Calculated properties

| Formula | Symmetry | Theory | Result | experiment |
|---|---|---|---|---|
| cubic FeNaFr₂F₆ | Fm-3m | r2SCAN+U | energy above the ground-state hull 14 meV atom⁻¹; density 6.08 g/cm^3; formation energy E_f calculated with spin–orbit coupling (SOC) -2.903 eV/atom | - |
| tetragonal PdCs₂Se₈ | I4₁/acd | r2SCAN+rVV10 | energy above the ground-state hull 0.0 meV atom⁻¹; cohesive energy 3.09 eV/atom; density 4.62 g/cm^3 | - |
| rhombohedral CeLa₃Rb₄O₈ | R-3m | r2SCAN+U | energy above the ground-state hull 0.0 meV atom⁻¹; density 5.43 g/cm^3 | - |
| monoclinic C₁₀H₈Br₂CuN₂ | C2/c | r2SCAN+rVV10 | energy above the ground-state hull 244 meV atom⁻¹; cohesive energy 4.96 eV/atom; density 2.42 g/cm^3 | - |
| monoclinic PaCsOBr₄ | C2/m | r2SCAN+rVV10 | energy above the ground-state hull 2 meV atom⁻¹; cohesive energy 4.59 eV/atom; density 5.14 g/cm^3; formation energy E_f calculated with spin–orbit coupling (SOC) -2.258 eV/atom | - |
| monoclinic C₄H₆CdN₈S₂ | P2₁/c | r2SCAN+rVV10 | energy above the ground-state hull 290 meV atom⁻¹; cohesive energy 4.27 eV/atom; density 2.46 g/cm^3 | - |
| triclinic SnAu₂K₂S₄ | P-1 | r2SCAN+rVV10 | energy above the ground-state hull 0.0 meV atom⁻¹; cohesive energy 3.59 eV/atom; density 5.03 g/cm^3; formation energy E_f calculated with spin–orbit coupling (SOC) -0.771 eV/atom | density 4.941 g/cm³ (triclinic, X-ray density from lattice parameters) |
| orthorhombic platinum dioxide | Cmce | r2SCAN+rVV10 | energy above the ground-state hull 83 meV atom⁻¹; cohesive energy 4.53 eV/atom; density 10.6 g/cm^3; formation energy E_f calculated with spin–orbit coupling (SOC) -0.615 eV/atom | PtO2 (P-3m1): density 10.2 g/cm³; PtO2 (phase not stated): formation enthalpy -134 kJ/mol, or -0.464 eV/atom (298 K) |
| orthorhombic ScLaSe₃ | Pnma | r2SCAN+rVV10 | energy above the ground-state hull 21 meV atom⁻¹; cohesive energy 5.48 eV/atom; density 5.74 g/cm^3 | - |
| TiP3O9 | Cc | r2SCAN+U | energy above the ground-state hull 7 meV atom⁻¹; density 2.82 g/cm^3 | - |
| triclinic C₈H₂₄Cu₅N₃₄ | P-1 | r2SCAN+rVV10 | energy above the ground-state hull 376 meV atom⁻¹; cohesive energy 4.06 eV/atom; density 2.14 g/cm^3 | - |
| LiTaOsSi | F-43m | r²SCAN | energy above the ground-state hull 0.0 meV atom⁻¹; cohesive energy 6.10 eV/atom; density 12.23 g/cm^3; formation energy E_f calculated with spin–orbit coupling (SOC) -0.516 eV/atom | - |
| elpasolite CuKRb₂F₆ | - | r²SCAN | energy above the ground-state hull 0.0 meV atom⁻¹; cohesive energy 3.73 eV/atom; density 3.84 g/cm^3 | - |
| monoclinic SnPuBr₅ | P2₁/m | r2SCAN+rVV10 | energy above the ground-state hull 48 meV atom⁻¹; cohesive energy 3.50 eV/atom; density 5.65 g/cm^3; formation energy E_f calculated with spin–orbit coupling (SOC) -1.394 eV/atom | - |
| orthorhombic Cu₃NaO₂ | Ibam | r²SCAN | energy above the ground-state hull 61 meV atom⁻¹; cohesive energy 3.85 eV/atom; density 5.35 g/cm^3 | - |
| Cs2SiH5F | I4mm | r²SCAN | energy above the ground-state hull 0.0 meV atom⁻¹; cohesive energy 2.87 eV/atom; density 3.30 g/cm^3 | - |
| Eu2MnH6 | Fm-3m | r²SCAN | energy above the ground-state hull 0.0 meV atom⁻¹; cohesive energy 2.93 eV/atom; density 6.24 g/cm^3 | - |
| rhombohedral InNb₃P₆O₂₄ | R3 | r²SCAN | energy above the ground-state hull 0.0 meV atom⁻¹; cohesive energy 5.79 eV/atom; density 3.28 g/cm^3 | - |
| monoclinic CaBaSbF₇ | P2₁/c | r²SCAN | energy above the ground-state hull 77 meV atom⁻¹; cohesive energy 4.77 eV/atom; density 4.44 g/cm^3; formation energy E_f calculated with spin–orbit coupling (SOC) -3.484 eV/atom | - |
| tetragonal SnSrF₄ | P4/mmm | r²SCAN | energy above the ground-state hull 80 meV atom⁻¹; cohesive energy 4.68 eV/atom; density 4.79 g/cm^3; formation energy E_f calculated with spin–orbit coupling (SOC) -3.248 eV/atom | - |
| triclinic C₁₄H₂₆Cl₈Cu₂N₄O₂ | P-1 | r2SCAN+rVV10 | energy above the ground-state hull 141 meV atom⁻¹; cohesive energy 4.19 eV/atom; density 1.89 g/cm^3 | - |
| orthorhombic Cu₂Bi₅Cs₃S₁₀ | Pnnm | r2SCAN+rVV10 | energy above the ground-state hull 2 meV atom⁻¹; cohesive energy 3.43 eV/atom; density 5.74 g/cm^3; formation energy E_f calculated with spin–orbit coupling (SOC) -0.644 eV/atom | - |
| monoclinic CdK₃F₇ | Cm | r²SCAN | energy above the ground-state hull 68 meV atom⁻¹; cohesive energy 3.17 eV/atom; density 2.98 g/cm^3 | - |
| monoclinic C₁₀H₁₀N₂O₃ | P2₁ | r2SCAN+rVV10 | energy above the ground-state hull 168 meV atom⁻¹; cohesive energy 5.06 eV/atom; density 1.49 g/cm^3 | - |